{"formula": "K₂Na₂Cu₄Te₃Se", "sg": "Cm", "xc": "PBEsol", "unit-cell volume [Å³]": 589.3, "number of atoms in the cell": 24}
{"formula": "Sn₃Ge₂Si", "sg": "I-4m2", "xc": "SevenNet-0 (machine-learned potential)", "volume of the unit cell (Z = 2) [Å³]": 349.6}